DFT results

Task: estimate the PET-MAD, harmonic, on a structure that the potential relaxed and DFT didn't result for Hf3YN5 (Cmcm).
Answer: first phononic band gap edge ratio from a machine-learned interatomic potential (upper/lower, 1 when there is no gap) 1, MLIP zero-point energy E_ZPE 63.7 meV/atom and vibrational entropy at 298 K from a machine-learning potential 186.3 J/(mol K)

Q: What does PBEsol+DMFT give for the (110) surface of TiTaFeCo (F-43m) (6.3 Å film)?
A: The Sommerfeld coefficient is 11.972 mJ/(mol K²).